{"formula": "Mo3PtS4Te4", "sg": "P2/m", "xc": "r2SCAN+rVV10", "unit-cell volume [Å³]": 301.1, "number of atoms in the cell": 12}
{"formula": "Gd3Pt7B2", "sg": "R-3m", "xc": "PBE+U", "unit-cell volume (hexagonal axes, Z = 3) [Å³]": 609.1}
{"formula": "CsNa2CuS2", "sg": "P4mm", "xc": "DFT-LDA", "unit-cell volume [Å³]": 154.0, "number of formula units Z": 1}
{"formula": "LiGeSbTe3", "sg": "P3m1", "xc": "r2SCAN+rVV10", "unit-cell volume [Å³]": 165.9, "number of atoms in the cell": 6, "volume per atom [Å³]": 27.65}